DFT results

Within DFT-r2SCAN, YAg6Ge2 (P4/mmm, #123) is found to have a heat of formation of -0.19 eV atom⁻¹.
NaBiCl4 (C2/c, #15) was studied in r²SCAN+rVV10, where its heat of formation equals -1.51 eV atom⁻¹.
CdBr2·2H2O (C2/m, #12) was studied in r²SCAN+rVV10, where its heat of formation equals -1.04 eV atom⁻¹.
InGa2BP4 (R3m, #160) was studied in r²SCAN-L (remark: doubtful: it includes the strain energy of another functional's geometry), where its heat of formation equals -0.20 eV atom⁻¹.
Measurements on VC (Fm-3m) find a formation enthalpy of -100.83 kJ/mol (298 K). Within DFT-r2SCAN, rock-salt VC is found to have a heat of formation of -0.53 eV atom⁻¹.
Within PET-OMat-S (machine-learned potential), Nb2V3Al (R-3m) is found to have a heat of formation of -0.13 eV atom⁻¹.
ZrTiGa (P6_3/mmc, #194) was studied in DFT-r2SCAN, where its heat of formation equals -0.47 eV atom⁻¹.
Cu2Au7Al2 (C2/m, #12) was studied in DFT-r2SCAN, where its heat of formation equals -0.17 eV atom⁻¹.
When Sn2S3 (Pnma) is measured, the formation enthalpy is -63 kcal/mol (298 K). Within rev-vdW-DF2, ottemannite Sn2S3 is found to have a heat of formation of -0.49 eV atom⁻¹.
Within HSEsol, BeAl3As3Se (Pmn2_1, #31) is found to have a heat of formation of -0.63 eV atom⁻¹.
Within DFT-r2SCAN, Ti2Ni4Pd5Al (P4/mmm) is found to have a heat of formation of -0.53 eV atom⁻¹.
Within DFT-r2SCAN, Mg4ZnGa3 (P4/mmm) is found to have a heat of formation of -0.10 eV atom⁻¹.
Within DFT-HSE06, PtIn4 (Im-3m) is found to have a heat of formation of -0.18 eV atom⁻¹.
ordered Si0.25Ge0.75C (P-43m, #215) was studied in DFT-r2SCAN, where its heat of formation equals 0.15 eV atom⁻¹.
MnCuGa (P-62m, #189) was studied in DFT-r2SCAN, where its heat of formation equals -0.16 eV atom⁻¹.
Ca2IrB (R3m) was studied in r²SCAN+rVV10, where its heat of formation equals -0.43 eV atom⁻¹.
Within PET-OMAD-S (machine-learned potential), HfZr3CN2 (Imm2) is found to have a heat of formation of -1.47 eV atom⁻¹.
Within MACE-MPA-0 (machine-learned potential), CsNaPH (P3m1, #156) is found to have a heat of formation of -0.36 eV atom⁻¹.
CaMg3Rh2 (P6/mmm, #191) was studied in DFT-r2SCAN, where its heat of formation equals -0.37 eV atom⁻¹.
ScPtAs (F-43m) was studied in DFT-r2SCAN, where its heat of formation equals -1.26 eV atom⁻¹.
Within r²SCAN+rVV10, Hf4In2AlN2 (P63/mmc) is found to have a heat of formation of -1.01 eV atom⁻¹.
ZrTa2C (Cmmm, #65) was studied in SG4, where its heat of formation equals -0.45 eV atom⁻¹.
Within DFT-HSE06, Gd2Lu2ScH5O5 (I-4m2, #119) is found to have a heat of formation of -2.30 eV atom⁻¹.
RbLuSe4 (P4/nbm, #125) was studied in r²SCAN+rVV10, where its heat of formation equals -1.31 eV atom⁻¹.